Calculated properties

crystal & space group & functional & remark & result \\
\hline
Fm-3m Fe3Al(111) on R3m MoS2(0001) & - & r²SCAN+rVV10 & this method failed a lab check: work of separation & work of interfacial separation 1.40 J/m² \\
Ga3Re & P4_2/mnm & r²SCAN & - & absorptive part of the interband relative permittivity at 0.5 eV 29; absorptive part of the interband relative permittivity at 0.75 eV 11; absorptive part of the interband relative permittivity at 1 eV 3.1; absorptive part of the interband relative permittivity at 1.25 eV 5.2; absorptive part of the interband relative permittivity at 1.5 eV 12; absorptive part of the interband relative permittivity at 2 eV 8.4 \\